Calculated properties

CoPt3Si8 (Pmmm)
functional: MACE-MPA-0 (machine-learned potential)
conventional cell volume: 186.6 Å³
number of atoms in the cell: 12